Task: estimate the HSE06 hybrid DFT result for interstitial vanadium diffusion in scandium sesquioxide (Sc₂O₃) (space group Ia-3) (bixbyite, q=+2, unpaired electrons: 3).
Answer: 3D migration barrier 2.28 eV

Q: What does r2SCAN meta-GGA give for Hf₂ZrNi₄Sb₄ (space group I-42m) (at 600 K)?
A: The cutoff frequency for 50% of the phonon heat transport in 100 nm grains is 64 cm-1 and the cutoff frequency for 90% of the phonon heat transport in 100 nm grains is 155 cm-1.